{"formula": "AuScO", "sg": "P4/nmm", "xc": "r2SCAN meta-GGA", "crystal density [g/cc]": 9.36, "energy relative to competing phases [meV atom⁻¹]": 136, "atomization energy per atom [eV/atom]": 5.74, "D(EF) [per eV per atom]": 0.05}